Computed values

Crystal & Symmetry & experiment & Functional & Remark & Formation energy [eV/atom] \\
\hline
NbTe2 & P-6m2 & - & rVV10 & - & -0.37 \\
tetragonal PtCu3Al4 & P4/mmm, #123 & - & DFT (PBEsol) & - & -0.38 \\
Cd3ZnSe4 & R3m & - & optB88-vdW & - & -0.60 \\
orthorhombic BaPdPu2S4 & Cmcm, #63 & - & r2SCAN meta-GGA & - & -1.98 \\
monoclinic PtVSbS6 & P21/m, #11 & - & r2SCAN+rVV10 & - & -0.48 \\
ZrGa & Cmcm & - & TM & doubtful: it includes the strain energy of another functional's geometry & -0.74 \\
CaIn2Ga & I4/mmm & - & r2SCAN meta-GGA & - & -0.35 \\
orthorhombic WTiRuNi & Pmmm, #47 & - & DFT (PBEsol) & - & -0.17 \\
rhombohedral Rb2NpW3O12 & R-3m, #166 & - & r2SCAN meta-GGA & - & -2.54 \\
orthorhombic Ti2NbAl3 & Cmmm, #65 & - & r2SCAN+SOC & - & -0.44 \\
orthorhombic Y3Zn4Ga4 & Immm, #71 & - & r2SCAN meta-GGA & - & -0.61 \\
hexagonal KAs4O6Br & P6/mmm, #191 & - & r2SCAN+rVV10 & - & -1.44 \\
orthorhombic NbTa2MoB4 & Amm2, #38 & - & r2SCAN+D3(BJ) & - & -0.81 \\
tetragonal Mg2Ga5 & I4/mmm, #139 & formation enthalpy -69.3 kJ/mol (referred to solid Mg and solid Ga) & r2SCAN meta-GGA & - & -0.14 \\
orthorhombic Rb3CdPb4 & Pmmn, #59 & - & r2SCAN meta-GGA & - & -0.28 \\
Mo3Pt12Al & P4/mmm & - & OFR2 & doubtful: it includes the strain energy of another functional's geometry & -0.29 \\
Cs2SnO2 & P-1 & - & TPSS & doubtful: it includes the strain energy of another functional's geometry & -1.40 \\
triclinic GaPSeS3 & P1, #1 & - & r2SCAN meta-GGA & - & -0.47 \\
monoclinic Cu2Al2Se3S & C2, #5 & - & r2SCAN meta-GGA & - & -0.80 \\
trigonal Pd3AuInSn & P3m1, #156 & - & SevenNet-l3i5 (machine-learned potential) & - & -0.45 \\
monoclinic Zn3Se2S & Cc, #9 & - & r2SCAN meta-GGA & - & -0.89 \\
tetragonal Eu4Bi2O & I4/mmm, #139 & - & r2SCAN meta-GGA & - & -1.69 \\
triclinic Fe3Cr12S20 & P-1, #2 & - & r2SCAN meta-GGA & - & -0.95 \\
orthorhombic Sc3AlB4 & Pmmm, #47 & - & r2SCAN meta-GGA & - & -0.76 \\